First-principles data

Calculations on CsErSe3S in Aem2 with DFT (PBEsol) (remark: not the ground state) yield a volume of the unit cell of 654.0 Å³ and a number of atoms in the cell of 24. Calculations on tungsten nitride (WN) in P63/mmc with DFT (PBEsol) yield a volume of the unit cell (8 atoms) of 80.15 Å³ and a volume per atom of 10.02 Å³. Calculations on bismuth niobium oxide (BiNbO4) in Cmc21 with PET-OMat-S (machine-learned potential) yield a volume of the unit cell (Z = 4) of 352.8 Å³. Calculations on strontium cobalt oxide (SrCoO2) in P3121 with DFT (PBEsol) yield a volume of the unit cell (Z = 3) of 170.9 Å³ and a volume per atom of 14.24 Å³. With DFT (r2SCAN), we obtain for Zr24GeO47 in P1 a volume of the unit cell (Z = 1) of 859.7 Å³. Calculations on cesium chromium chloride (CsCrCl3) in I4/mcm with r²SCAN+U+rVV10 yield a volume of the unit cell (20 atoms) of 519.2 Å³. With DFT (r2SCAN), we obtain for Ag2CdSiTe2Se2 in C2 a volume of the unit cell of 455.4 Å³ and a number of atoms in the cell of 16. Calculations on rubidium magnesium rhodium chloride (RbMgRhCl6) in P312 with DFT (PBEsol) yield a volume of the unit cell (Z = 1) of 248.6 Å³. Calculations on yttrium bismuth oxide (YBiO3) in R3c with hybrid DFT (HSE06) yield a volume of the unit cell (hexagonal axes, Z = 6) of 490.5 Å³. With r²SCAN+U, we obtain for NiMnSb2O6 in C2/c a volume of the unit cell (40 atoms) of 474.4 Å³ and a volume per atom of 11.86 Å³. With r²SCAN+D3(BJ), we obtain for cristobalite-type BPO4 a volume of the unit cell (Z = 2) of 123.8 Å³. With revPBE, we obtain for zinc blende SnGe a volume of the unit cell of 244.5 Å³ and a number of atoms in the cell of 8. Calculations on actinium scandium vanadium oxide (Ac2ScVO6) in P21/c with r²SCAN+U yield a volume of the unit cell of 265.8 Å³ and a number of formula units Z of 2. Calculations on InGaAsBi in Pmm2 with PET-OMAD-S (machine-learned potential) yield a volume of the unit cell of 119.2 Å³ and a number of formula units Z of 1. With PET-OMat-S (machine-learned potential), we obtain for intermetallic Fe5CoPd2Pt2 in Pmm2 a volume of the unit cell of 134.3 Å³ and a number of formula units Z of 1. Calculations on Zr3Se2Te4 in P-3m1 with rVV10 yield a volume of the unit cell of 265.1 Å³ and a number of formula units Z of 1. With DFT (r2SCAN), we obtain for iron cobalt germanide (Fe8Co2Ge) in C2/m a volume of the unit cell (Z = 2) of 259.2 Å³ and a volume per atom of 11.78 Å³. Calculations on Cs2Sn2Cl5Br in Cmmm with PET-OMAD-S (machine-learned potential) yield a volume of the unit cell of 684.4 Å³ and a number of atoms in the cell of 20. With HSE06+D3(BJ), we obtain for NbPtS3Se in Pm a volume of the unit cell of 107.8 Å³ and a number of atoms in the cell of 6. With r²SCAN+rVV10, we obtain for MgSb2O4 in P42/mbc a volume of the unit cell of 422.5 Å³ and a number of formula units Z of 4. With rev-vdW-DF2, we obtain for intermetallic Sc3Pt2 in P-3m1 a volume of the unit cell of 100.9 Å³ and a number of atoms in the cell of 5. With DFT (PBE), we obtain for fergusonite YNbO4 in C2/c a volume of the unit cell of 301.8 Å³ and a number of atoms in the cell of 24. With PET-OMAD-S (machine-learned potential), we obtain for In3Al2P4Sb in R3m a volume of the unit cell (hexagonal axes) of 751.2 Å³ and a number of formula units Z of 3. Calculations on thallium cadmium manganese bromide (Tl2CdMnBr6) in R-3 with r²SCAN+U+rVV10 yield a volume of the unit cell (hexagonal axes, 30 atoms) of 899.1 Å³.